Crystal  Symmetry  Case  Method  Remark  Result  expt.
trigonal Ge4Sn2SeTe5  P3m1  -  HSE06  -  computed lowest direct bandgap 0.914 eV  -
InAl5N6  P3m1  -  HSE06  -  computed lowest direct bandgap 2.715 eV  -
monoclinic ordered AgIn0.5Ga0.5SeTe  C2  +1% isotropic strain within the (001) plane  LDA  doubtful: the gap is so narrow that the bands may be crossed or inverted  computed lowest direct bandgap 0.091 eV  -
rhombohedral ordered In0.5Al0.5Sb  R3m  -0.75% isotropic strain within the (0001) plane  HSE06  -  computed lowest direct bandgap 1.104 eV  -
monoclinic Cs4AuHCl2  P2/m  uniaxial strain ∥ [010]: +1%  HSE06  -  computed lowest direct bandgap 3.340 eV; E(ε) − E(0) 0.157 meV atom⁻¹; axial stress under uniaxial loading (tensile positive) 0.114 GPa  -
monoclinic ordered Hf0.5Ti0.5SSe  P2/m  fixed HfZrS2Se2 cell  r2SCAN+rVV10  -  computed lowest direct bandgap 0.533 eV  -
monoclinic As2OS2  C2/m  -  GW (G0W0@PBEsol)  -  computed lowest direct bandgap 2.028 eV  -
rhombohedral beryllium lead zinc telluride BePb2Zn2Te5  R3m  -  HISS  -  computed lowest direct bandgap 1.202 eV; harmonic mean of the directional hole effective masses 0.517 m₀  -
orthorhombic BaSr3SbBr5  Imm2  -2.4% isotropic strain within the (010) plane  DSH  -  computed lowest direct bandgap 2.737 eV  -
trigonal ordered KTaSe0.5S1.5  P3m1  -  HSE06  -  computed lowest direct bandgap 1.453 eV  -
In2Al3P4Sb  Cm  -  WC  -  computed lowest direct bandgap 1.142 eV  -
PbMg2Se2Te  Immm  +0.75% uniaxial strain along [001]  B3PW91  -  computed lowest direct bandgap 2.189 eV  -
hexagonal aluminium oxide (Al2O3)  P6_3/mmc  -  DD-r2SCANH  -  computed lowest direct bandgap 8.024 eV  Al2O3 (α (sapphire), R-3c): band gap = 8.8 eV
rhombohedral sodium thallium oxide NaTlO  R-3m  -  DD-RSH-CAM  -  computed lowest direct bandgap 2.775 eV  -
trigonal Cd3Zn3SeTe5  P3m1  uniaxial strain ∥ [0001]: +2%  r2SCAN  -  computed lowest direct bandgap 0.673 eV  -
chalcopyrite CdSiAs2  I-42d  -  PBEsol  -  computed lowest direct bandgap 0.556 eV  band gap = 1.55 eV (chalcopyrite, at Γ)
anatase hafnium dioxide  I4_1/amd  -  HSE06  -  computed lowest direct bandgap 6.373 eV  HfO2 (phase not stated): smallest direct gap = 5.9 eV
YPSe4  P-1  at 1 GPa  HSEsol  -  computed lowest direct bandgap 2.028 eV  -
monoclinic lutetium tungsten nitride LuWN3  C2/m  -  MS-PBEl  -  computed lowest direct bandgap 0.857 eV  -
monoclinic lithium yttrium bismuth telluride Li2YBiTe4  P2/m  -  HISS+SOC  -  computed lowest direct bandgap 1.498 eV  -
monoclinic ordered BeSn0.5Ge0.5SbAs  C2  -  HSE06  -  computed lowest direct bandgap 0.821 eV; harmonic mean of the directional hole effective masses 0.149 m₀  -
tetragonal Sn2Si5C  I-4  -  r2SCAN  -  computed lowest direct bandgap 0.541 eV  -
orthorhombic lead zinc sulfide Pb3ZnS4  Amm2  -  HSE06  -  computed lowest direct bandgap 1.492 eV  -
wolframite indium orthotantalate  P2/c  +1% (001) biaxial strain, out-of-plane dimension fixed  HSE06  -  computed lowest direct bandgap 5.437 eV; E(ε) − E(0) 3.137 meV atom⁻¹; average in-plane normal stress (+ tensile, − compressive) 4.070 GPa  -